La2ScHfAs4 (P2/m) by r²SCAN → EFG tensor eigenvalue Vzz for Sc 0.40 ×10²¹ V/m², EFG asymmetry parameter η at the Sc site 0.71, unsigned quadrupole coupling constant (QCC) of Sc 2.14 MHz, Sc NQR frequency ν_NQR (highest line) 0.434 MHz, EFG tensor eigenvalue Vzz for Hf 2.82 ×10²¹ V/m², EFG asymmetry parameter η at the Hf site 0.79